DFT results

monoclinic Pt$_{4}$Pd$_{3}$Nb$_{2}$ (C2/m) | r2SCAN | calculated band gap with SOC 0.00 eV
tetragonal ZnCu$_{3}$Pd$_{4}$ (I4/mmm) | r2SCAN | imaginary dielectric function ε$_{2}$ (interband only) at 3 eV 9.6 | imaginary dielectric function ε$_{2}$ (interband only) at 5 eV 5.7
tetragonal Al$_{2}$CuIrRu$_{2}$ (P4/mmm) | BEEF-vdW | volume 13.6 A^3/atom
triclinic MnFeB$_{2}$O$_{6}$(011) surface (P$\bar{1}$), outermost layer 2 O, subsurface MnFeB$_{2}$O$_{2}$ | r2SCAN+U | mean in-plane tensile surface stress 1.4 N/m
orthorhombic ZrHf$_{6}$Sc (Amm2) | r2SCAN | L* value 80 | CIELAB red-green coordinate a* -5 | CIELAB b* 0.00 | C*$_{ab}$ 5
orthorhombic CuRhYLa (Amm2) | r2SCAN | average Bader charge of La 1.24 e | average Bader charge of Y 1.57 e | average Bader charge of Rh -1.65 e | average Bader charge of Cu -1.16 e
orthorhombic Pd$_{11}$V (Cmmm) | r2SCAN | C$_{44}$ 85.9 GPa | C$_{55}$ 91.2 GPa | C$_{66}$ 95.4 GPa
trigonal Ta$_{2}$HfC$_{3}$ (P$\bar{3}$m1) | HSE12s | calculated VBM–CBM gap 0.00 eV